Calculated properties

Sr3STe2 in I4/mmm | HSE06 | formation energy per atom: -2.01 eV/atom